Computed values

## Ca$_{2}$Pt$_{3}$Sn$_{5}$ (Cmc2$_{1}$)
r2SCAN meta-GGA results
distance between the nearest platinum and tin atoms: 2.65 Å
distance between the nearest calcium and platinum atoms: 2.92 Å
distance between the nearest calcium and tin atoms: 3.16 Å

## TlMgUCl6 (P-31c)
r²SCAN+U results
distance between the nearest magnesium and chlorine atoms: 2.52 Å
distance between the nearest uranium and chlorine atoms: 2.78 Å
distance between the nearest thallium and chlorine atoms: 3.22 Å